ZnRh2Mg [P4/mmm, no. 123]; DFT-r2SCAN; interband ε2 (0.5 eV) 67; interband ε2 (0.75 eV) 29; interband ε2 (1 eV) 15; interband ε2 (1.25 eV) 10; interband ε2 (1.5 eV) 9.4; interband ε2 (2 eV) 9.3
PaCuBa2S5 [Cmc2_1, no. 36]; r2SCAN+rVV10 shifted to the HSE06 gap; refractive index at long wavelengths 2.53; electronic permittivity 6.41; refractive index at 589 nm 2.69; birefringence at long wavelengths 0.231; birefringence at 589 nm 0.251; onset of direct absorption at 1 per μm 1.56 eV
CsSr4B3O9 [Ama2, no. 40]; DFT-r2SCAN; distance to the next valence band 0.00 eV
HgCs2I2F2 [I4/mmm, no. 139]; r2SCAN+rVV10; field gradient Vzz (Cs) 6.87 ×10²¹ V/m²; field gradient's asymmetry (Cs) 0.00; quadrupole coupling size (Cs) 0.570 MHz; highest NQR line (Cs) 0.122 MHz; field gradient Vzz (I) 55.9 ×10²¹ V/m²; field gradient's asymmetry (I) 0.00
PbSr2 [Pnma, no. 62], electrons; r2SCAN+SOC (remark: The undoped crystal's own electrons and holes change the coefficient by 10 μV/K or more up to 10¹⁸ per cm³ at 600 K and up to 10¹⁹ at 900 K, and the second set's often at heavier doping and lower temperature too. Those values hang on the gap, and on giving electrons and holes the same relaxation time. r2SCAN usually makes a gap too narrow. HSE06 gives these bands a gap of 0.12 eV); Seebeck coefficient at 900 K (doping 1e+18 per cm³) -202 μV/K; Seebeck coefficient at 900 K (doping 1e+19 per cm³) -254 μV/K; Seebeck coefficient at 900 K (doping 1e+20 per cm³) -212 μV/K; Seebeck coefficient at 900 K (doping 1e+21 per cm³) -101 μV/K
AgSn4(PO4)6 [P-1]; DFT-r2SCAN; hole mass (at 23° from the normal to the ac plane) 3.9 m_e; hole mass (at 4° from [10−1]) 6.6 m_e; hole mass (at 23° from [1−11]) 27 m_e
Y2IrAgC [P4/mmm]; DFT-PBEsol; volume 19 Å³/atom
Mg3ZnO4 [Imm2], (100) surface, 5.2 Å film; HISS; theoretical band gap 4.6 eV